[WC] Fe6GaGe [P-6m2], (0001)-plane biaxial strain: -2%: net magnetic moment = 1.59 μB/atom
[HSE06 hybrid DFT] MnAmSbO6 [P-31c]: calculated least direct gap = 2.41 eV
[r2SCAN meta-GGA] Sc3GaSe4Te2 [C2]: mean electron effective mass = 0.23 m_e
[linear response in PBEsol] La2AgSi3 [P-6m2]: electron-phonon coupling λ = 0.76
[r2SCAN+U] Li2UNbO6 [P2_1/c]: net magnetic moment = 0.00 μB/atom
[HSE06 hybrid DFT] rocksalt magnesia, diffusion of Mg-site Ti via Mg vacancies, net charge 0: migration barrier (in all three dimensions) = 3.06 eV, top of the highest hop in which the guest moves = 3.06 eV
[SevenNet-l3i5+D3(BJ) (machine-learned potential)] antimony tribromide (SbBr3) [P-1], 2 GPa: lowest optical phonon at the zone centre (negative if imaginary) = 27.26 cm⁻¹
[r2SCAN+rVV10 with HSE06 band edges] P6/mmm YCu5(0001) on Pnnm RuP2(010) (remark: this method failed a lab check: a barrier's change between two metals on one substrate): electron barrier = -0.01 eV, hole barrier = 1.05 eV
[r2SCAN with spin–orbit coupling] BaTi2O5 [C2], electrons: Seebeck coefficient at 900 K (doping 1e+18 per cm³) = -674 μV/K, Seebeck coefficient at 900 K (doping 1e+19 per cm³) = -476 μV/K, Seebeck coefficient at 900 K (doping 1e+20 per cm³) = -281 μV/K, Seebeck coefficient at 900 K (doping 1e+21 per cm³) = -110 μV/K
[HSE06 hybrid DFT] Sr2PdPtN2 [Pmmm]: calculated band gap = 0.00 eV
[GGA-PBEsol] half-Heusler NiMnSb [F-43m], (110) surface, 10.3 Å film: surface energy = 1.44 J/m2
[HSE06 hybrid DFT] NaScPb2O6 [R3]: calculated band gap = 2.01 eV